DFT results

At the GGA-PBE level, Co10 Cr1 Ga5 Mn4 (space group R-3m) shows a unit-cell volume (hexagonal axes) of 701.4 Å³ and a number of formula units Z of 3. At the Stillinger-Weber (force field) level, wurtzite ZnTe (space group P63mc) shows a unit-cell volume of 113.5 Å³ and a number of atoms in the cell of 4.